DFT results

crystal & symmetry & system & theory & result \\
\hline
NbNS & R$\bar{3}$m, rhombohedral & - & r2SCAN+rVV10 & magnetic moment 0.00 μB/atom \\
TiSiC2 & P3m1 & - & PET-OMAD-S+D3(BJ) (machine-learned potential) & shear modulus (Hill average) 80.45 GPa; Young's modulus (Hill average) 211.3 GPa; elastic constant C11 341.8 GPa; elastic constant C12 118.0 GPa; elastic constant C13 106.4 GPa; elastic constant C33 354.2 GPa \\
GaAlAs$_{2}$ & I$\bar{4}$2d, tetragonal & on the lattice of GaAlP2 & HSE06@PBE & theoretical band gap 1.85 eV \\
B$_{2}$AsBi & P$\bar{4}$m2, tetragonal & on the lattice of B2AsSb & DFT-PBEsol & theoretical smallest direct gap 0.679 eV \\
YPtP & F$\bar{4}$3m, cubic & - & PET-OMAD-S (machine-learned potential) & elastic constant C11 139.5 GPa; elastic constant C12 91.57 GPa; elastic constant C44 -3.17 GPa \\
Pd2TeO6 & P312 & - & DFT-r2SCAN & lead of parallel spins over the best other order -51 meV per magnetic atom \\
Li$_{3}$Ni$_{2}$RuO$_{6}$ & C2, monoclinic & - & PBE0 & theoretical band gap 3.21 eV \\
Na$_{2}$GeSeCl$_{2}$ & Pmn2$_{1}$, orthorhombic & - & r2SCAN+rVV10 & density 3.31 g/cm³; energy above competing phases 36 meV/atom; cohesive energy 3.42 eV/atom \\
RbPbCl$_{3}$ & Cmcm, orthorhombic & - & r2SCAN+rVV10 & formation energy -1.75 eV/atom \\
PdTeI & P4$_{2}$/mmc, tetragonal & - & rev-vdW-DF2 & density 6.78 g/cm³; states at Fermi level 0.367 per eV per atom \\
Ru$_{2}$B$_{3}$ & P6$_{3}$/mmc, hexagonal & - & DFT-r2SCAN & density of B p states at the Fermi level 0.025 per eV per atom of any kind \\
Ruddlesden-Popper Sr2TiO4 & I4/mmm & - & DFT-r2SCAN & hole mass (harmonic mean over directions) 1.497 m_e \\